Calculated properties

BSE on r2SCAN predicts that oxygen difluoride (OF2) [Imm2, no. 44] has a F K-edge linear dichroism of 10.90 Mb and a Bethe-Salpeter exciton binding energy Eb of the first F 1s absorption peak of 8.3 eV.